Computed values

Ti [Im-3m]
functional: DFT (PBE)
unit cell volume: 34.28 Å³
number of atoms in the cell: 2

ZrCoGe3 [Cmmm]
functional: r2SCAN meta-GGA
conventional cell volume: 329.4 Å³
number of atoms in the cell: 20

β-MgMoO4
functional: r2SCAN meta-GGA
volume of the conventional unit cell: 642.2 Å³
number of formula units Z: 8
volume per atom: 13.38 Å³

Zr2Se3S3 [Pm]
functional: optB86b-vdW
unit cell volume: 182.1 Å³
number of formula units Z: 1
volume per atom: 22.76 Å³

InGa3Sb3As [P3m1]
functional: r2SCAN meta-GGA
unit cell volume: 229.9 Å³
number of formula units Z: 1
volume per atom: 28.74 Å³

Al4BSb5 [R3m]
functional: SevenNet-0 (machine-learned potential)
cell volume (hexagonal axes, Z = 3): 827.1 Å³

Nd5CoTe2 [Pbam]
functional: r2SCAN meta-GGA
cell volume V (Z = 2): 466.2 Å³
volume per atom: 29.14 Å³

MgZn2S3 [Imm2]
functional: SevenNet-l3i5 (machine-learned potential)
cell volume V: 254.0 Å³
number of atoms in the cell: 12

Cu2HfP2 [P-3m1]
functional: SevenNet-0 (machine-learned potential)
unit cell volume (Z = 1): 76.94 Å³

MoPt3 [Pmmm]
functional: r2SCAN+rVV10
conventional cell volume: 60.12 Å³
number of atoms in the cell: 4

Nb5W2 [R-3m]
functional: DFT (PBEsol)
volume of the conventional unit cell (hexagonal axes): 354.9 Å³
number of formula units Z: 3

La3Cu [Pnma]
functional: DFT (PBEsol)
unit cell volume (16 atoms): 466.6 Å³

MgTl2Cl4 [C2/m]
functional: PET-MAD-S 1.6 (machine-learned potential)
cell volume V (14 atoms): 373.5 Å³
volume per atom: 26.68 Å³

CsRh2Si2 [I4/mmm]
functional: DFT (PBE)
unit cell volume: 247.2 Å³
number of formula units Z: 2
volume per atom: 24.72 Å³

VCr4Al2C3 [R-3m]
functional: r2SCAN meta-GGA
volume of the unit cell (hexagonal axes): 327.0 Å³
number of formula units Z: 3

SrNi2Ge [R-3m]
functional: r2SCAN meta-GGA
cell volume (hexagonal axes): 228.3 Å³
number of formula units Z: 3